First-principles data

Calculations on In<sub>2</sub>Mg<sub>6</sub>La [P4/mmm] with r2SCAN yield a unscreened plasma energy of free electrons of 4.60 eV, a lowest plasmon of 11.32 eV, a plasmonic quality −ε1/ε2 at 633 nm of 0.71, a sunlight absorbed by an opaque piece of 28 %, a daylight through a 10 nm film of 18 % and a width of hyperbolic range of 0.00 eV.

With r2SCAN, we obtain for Na4Pu3HfS8 [R-3m] a sizes of spin moments (with spin-orbit coupling, Pu) of 4.67 μB and a net spin moment (with spin-orbit coupling) of 15.53 μB per formula unit.